| Crystal | Symmetry | Case | Theory | Remark | Result |
|---|---|---|---|---|---|
| ZrNF | R-3m | - | AFQMC on cohesion (with the RPA's size correction) | - | E_coh (AFQMC) 6.588 eV per atom; correlation fraction of the cohesive energy (E_coh^corr/E_coh) 35 % |
| TiMoCo2Si2 | I-42d | (001) surface, no spin | r2SCAN+rVV10 | - | surface energy per unit area 3.28 J/m² |
| Rb2S2 | P-62m | mobile holes (h⁺) | r2SCAN with spin–orbit coupling | - | thermoelectric power (TEP) at 900 K with doping of 1e+18 per cubic centimetre 854 uV/K; thermoelectric power (TEP) at 900 K with doping of 1e+19 per cubic centimetre 656 uV/K; thermoelectric power (TEP) at 900 K with doping of 1e+20 per cubic centimetre 457 uV/K; thermoelectric power (TEP) at 900 K with doping of 1e+21 per cubic centimetre 259 uV/K |
| RaCoTeO6 | C2 | - | r2SCAN+U | - | E_hull 4 meV/atom; density ρ 6.28 g cm⁻³; formation energy with SOC -1.659 eV per atom |
| Zn3SbI3 | Pm | - | r2SCAN+rVV10 | - | electron effective mass along b 0.20 m_0; effective electron mass at 19° to the ab-plane normal 0.26 m_0; electron mass 19° off the a-axis 0.28 m_0 |
| AuCu3-type TmPt3 | - | - | DFT-r2SCAN | - | lightness (L*) 79; colour parameter a* -4; yellowness (b*) -9; C* value in CIELAB color space 10 |
| substitutional Mg on the Ga site at the Pd(001)/GaN(0001) interface | - | 1.42×10¹⁴/cm² | DFT-r2SCAN | a lone dopant may differ; an idealized interface; this method failed its lab check on Si and Ge | ΔSBH for electrons (doped − undoped) 0.14 eV |
| La10Bi3Te3 | P-62m | - | r2SCAN+rVV10 | - | V/N 33.0 A^3/atom |